Computed values

Compound	Symmetry	System	Functional	Remark	Result
MgCoIrSn	No. 216	-	rSCAN	-	density of electronic states g(E) within roughly 0.2 eV on either side of the Fermi level 0.440 states/eV per atom; ⟨v$_{F}$⟩ 5.929 10⁵ m/s; spin polarisation of the electronic states near the Fermi level -1.33 %; max. atomic spin moment m$_{s}$ 1.335 μB
Cr8Ir	I4/mmm	+3% uniaxial strain along [001]	DFT-r2SCAN	-	density of electronic states g(E) within roughly 0.2 eV on either side of the Fermi level 0.956 states/eV per atom; uniaxial tensile stress (negative in compression) 11.74 GPa
TiTa5Ge3	R3	+1.6% biaxial strain in the (0001) plane, other dimensions held	DFT (LDA)	-	density of electronic states g(E) within roughly 0.2 eV on either side of the Fermi level 0.483 states/eV per atom
Nb2Ni	I4/mcm	+0.8% biaxial strain in the (100) plane	LAK	-	density of electronic states g(E) within roughly 0.2 eV on either side of the Fermi level 1.046 states/eV per atom
Co$_{4}$Al$_{3}$Si	No. 146	+3.6% shear strain between [1-100] and [0001]	DFT-HSE06	-	density of electronic states g(E) within roughly 0.2 eV on either side of the Fermi level 0.414 states/eV per atom; strain-induced change in total energy 4.967 meV/atom; shear component of the stress tensor 4.029 GPa
Nb4SiBi2	I4/mcm	(101) surface, 11.1 Å film	HSE12s	-	density of electronic states g(E) within roughly 0.2 eV on either side of the Fermi level 0.579 states/eV per atom
Mo$_{2}$Pd$_{3}$(110)	No. 139	7.7 Å film	DFT-PBEsol	-	density of electronic states g(E) within roughly 0.2 eV on either side of the Fermi level 0.937 states/eV per atom
YbCr2Si2	I4/mmm	(100) surface, 7.4 Å film	mBEEF	doubtful; 4f moments left out	density of electronic states g(E) within roughly 0.2 eV on either side of the Fermi level 0.572 states/eV per atom; spin polarisation of the electronic states near the Fermi level -8.69 %; max. atomic spin moment m$_{s}$ 3.134 μB
Hf$_{4}$RhZn	No. 123	+1% biaxial strain in the (001) plane	optB86b-vdW	-	density of electronic states g(E) within roughly 0.2 eV on either side of the Fermi level 0.612 states/eV per atom; strain-induced change in total energy 1.829 meV/atom; mean in-plane stress σ$_{∥}$ (positive = tensile) 1.747 GPa
Ti3Mn	Immm	at 6 GPa	DFT-r2SCAN	-	density of electronic states g(E) within roughly 0.2 eV on either side of the Fermi level 0.724 states/eV per atom; ⟨v$_{F}$⟩ 3.131 10⁵ m/s
Rb$_{2}$In$_{2}$PbSn	No. 99	+1.8% shear strain between [001] and [110]	DFT-r2SCAN	doubtful	density of electronic states g(E) within roughly 0.2 eV on either side of the Fermi level 0.181 states/eV per atom
WNb$_{2}$CN$_{2}$	No. 38	-	DFT-PBEsol	-	density of electronic states g(E) within roughly 0.2 eV on either side of the Fermi level 0.127 states/eV per atom; Voigt–Reuss–Hill shear modulus 243.2 GPa; VRH-averaged elastic modulus E 594.5 GPa; unscreened plasma energy averaged over polarisation directions 1.730 eV; mean ρ$_{0}$ × λ over crystal directions 52.51 10⁻¹⁶ Ω m²; Voigt-Reuss-Hill Poisson ratio ν$_{VRH}$ 0.222
Ge3Si2C	P3m1	-0.5% biaxial strain in the (10-10) plane	GFN1-xTB (tight binding)	-	density of electronic states g(E) within roughly 0.2 eV on either side of the Fermi level 0.129 states/eV per atom; strain-induced change in total energy 0.182 meV/atom; mean in-plane stress σ$_{∥}$ (positive = tensile) -0.275 GPa
WC-type niobium mononitride	No. 187	-1% uniaxial strain along [11-20]	r²SCAN+D3(BJ)	-	density of electronic states g(E) within roughly 0.2 eV on either side of the Fermi level 0.086 states/eV per atom; strain-induced change in total energy 1.762 meV/atom; uniaxial tensile stress (negative in compression) -5.474 GPa
orthorhombic SrCuO$_{2}$	-	+2.25% shear strain between [001] and [100]	DFT-PBEsol	-	density of electronic states g(E) within roughly 0.2 eV on either side of the Fermi level 0.170 states/eV per atom; strain-induced change in total energy 0.775 meV/atom; shear component of the stress tensor 0.781 GPa
Ta$_{5}$Nb	No. 164	-	DFT-HSE06	doubtful	density of electronic states g(E) within roughly 0.2 eV on either side of the Fermi level 1.060 states/eV per atom
LaAuCuGa	R3m	-	r²SCAN+rVV10	-	density of electronic states g(E) within roughly 0.2 eV on either side of the Fermi level 0.655 states/eV per atom; ⟨v$_{F}$⟩ 4.133 10⁵ m/s
Zn$_{2}$Si	No. 164	-	DFT-HSE06	doubtful: the k-mesh, or the interpolation on it, may be too coarse	density of electronic states g(E) within roughly 0.2 eV on either side of the Fermi level 0.225 states/eV per atom; ⟨v$_{F}$⟩ 14.33 10⁵ m/s
Mn$_{2}$In$_{3}$	No. 83	on the lattice of Ti2In3	HISS	-	density of electronic states g(E) within roughly 0.2 eV on either side of the Fermi level 0.303 states/eV per atom; spin polarisation of the electronic states near the Fermi level -14.65 %; max. atomic spin moment m$_{s}$ 4.476 μB
YZnAl	No. 194	-	DFT (LDA)	doubtful: the average over energy may be far from the value at the Fermi level itself, and can even change the other way	density of electronic states g(E) within roughly 0.2 eV on either side of the Fermi level 0.606 states/eV per atom
LaPt$_{2}$SnP(110)	No. 129	8.9 Å film	HISS	-	density of electronic states g(E) within roughly 0.2 eV on either side of the Fermi level 0.489 states/eV per atom
Y2AuPd3	P4mm	+1% uniaxial strain along [100]	BLYP	doubtful	density of electronic states g(E) within roughly 0.2 eV on either side of the Fermi level 0.400 states/eV per atom
ordered LaGe$_{0.25}$Si$_{0.75}$	No. 25	+1.5% biaxial strain in the (001) plane, other dimensions held	DFT-r2SCAN	-	density of electronic states g(E) within roughly 0.2 eV on either side of the Fermi level 0.866 states/eV per atom; strain-induced change in total energy 5.793 meV/atom; mean in-plane stress σ$_{∥}$ (positive = tensile) 2.311 GPa
YPt$_{2}$GaGe	No. 129	-	HISS	-	density of electronic states g(E) within roughly 0.2 eV on either side of the Fermi level 0.412 states/eV per atom
ordered Ta$_{0.5}$Nb$_{0.5}$Mo	No. 47	-2% biaxial strain in the (010) plane	WC	-	density of electronic states g(E) within roughly 0.2 eV on either side of the Fermi level 0.663 states/eV per atom; ⟨v$_{F}$⟩ 6.910 10⁵ m/s
Mg$_{4}$PdZn$_{2}$(0001)	No. 166	21.6 Å film	DFT-HSE06	-	density of electronic states g(E) within roughly 0.2 eV on either side of the Fermi level 0.297 states/eV per atom
SrMg2Pt	R3m	-	DFT-r2SCAN	-	density of electronic states g(E) within roughly 0.2 eV on either side of the Fermi level 0.533 states/eV per atom; ⟨v$_{F}$⟩ 6.020 10⁵ m/s; unscreened plasma energy averaged over polarisation directions 4.966 eV; ω$_{p}$ (basal plane) 5.425 eV; c-axis Drude plasma frequency 3.890 eV; mean ρ$_{0}$ × λ over crystal directions 14.60 10⁻¹⁶ Ω m²
Y3Se2	R-3m	on the lattice of In3Se2	LAK	-	density of electronic states g(E) within roughly 0.2 eV on either side of the Fermi level 0.762 states/eV per atom
TaCo$_{2}$Al$_{5}$	No. 139	at 6 GPa	HISS+SOC	-	density of electronic states g(E) within roughly 0.2 eV on either side of the Fermi level 0.094 states/eV per atom
Ta$_{2}$CuCo$_{3}$Ni$_{2}$	No. 65	-	HSE12s	-	density of electronic states g(E) within roughly 0.2 eV on either side of the Fermi level 0.253 states/eV per atom
Ni$_{2}$Al$_{2}$Se$_{5}$	No. 164	two-dimensional structure, 1 layer	DFT-HSE06	not the ground state; doubtful	density of electronic states g(E) within roughly 0.2 eV on either side of the Fermi level 0.301 states/eV per atom
FeCo$_{2}$AlC	No. 123	-	DFT-PBEsol	-	density of electronic states g(E) within roughly 0.2 eV on either side of the Fermi level 0.658 states/eV per atom; spin polarisation of the electronic states near the Fermi level -26.61 %; Voigt–Reuss–Hill shear modulus 141.9 GPa; VRH-averaged elastic modulus E 359.3 GPa; second-order elastic constant C$_{11}$ 516.9 GPa; second-order elastic constant C$_{12}$ 121.9 GPa